Ta-Mo compound TaMo (space group Cmmm, #65); LAK; cell volume (4 atoms) 70.04 Å³; volume per atom 17.51 Å³
pyrite-type GeO₂; rigid-ion Morse (force field); cell volume 107.1 Å³; number of formula units Z 4; volume per atom 8.927 Å³
iridium tungsten oxide (IrWO₅) (space group P2₁, #4); r2SCAN+rVV10; cell volume 313.3 Å³; number of formula units Z 4; volume per atom 11.19 Å³
manganese iridium oxide (Mn₂IrO₆) (space group P2₁/c, #14); r2SCAN+U; cell volume (Z = 2) 175.5 Å³
Zr-Pd-In compound ZrPd₅In (space group P4/mmm, #123); r²SCAN; cell volume (7 atoms) 121.6 Å³
MnB₂VO₆ (space group R3̄, #148); MACE-MPA-0 (machine-learned potential); cell volume (hexagonal axes) 293.8 Å³; number of formula units Z 3
AlSc₂BP₄ (space group Pm, #6); RPBE; cell volume (Z = 1) 160.9 Å³
2H-SiC (space group P63mc); r²SCAN; cell volume (Z = 2) 41.32 Å³